Simulation summary

| crystal | symmetry | method | result |
|---|---|---|---|
| Al$_2$Ga$_3$As$_5$ | Imm2, orthorhombic | DFT-PBEsol | volume of the conventional unit cell 456.2 Å³; number of formula units Z 2 |
| NaLaTa2O6 | P4/mmm | PET-OMAD-S (machine-learned potential) | volume of the conventional unit cell 127.1 Å³; number of atoms in the cell 10 |
| NOClF4 | I4cm | PET-MAD-S 1.6+D3(BJ) (machine-learned potential) | volume of the conventional unit cell 387.5 Å³; number of atoms in the cell 28 |
| VN | P63/mmc | DFT-PBE | volume of the conventional unit cell (Z = 2) 34.82 Å³ |
| SnCrSe$_2$ | R-3m, rhombohedral | DFT-r2SCAN | volume of the conventional unit cell (hexagonal axes) 285.7 Å³; number of formula units Z 3 |
| CdKCsSe$_2$ | P-4m2, tetragonal | vdW-DF-C09 | volume of the conventional unit cell 173.2 Å³; number of atoms in the cell 5 |
| Cu2MnAlSe4 | I-4 | DFT-r2SCAN | volume of the conventional unit cell (Z = 2) 352.2 Å³ |
| Cu$_2$GeSe$_2$Te | Imm2, orthorhombic | DFT-r2SCAN | volume of the conventional unit cell 278.2 Å³; number of atoms in the cell 12 |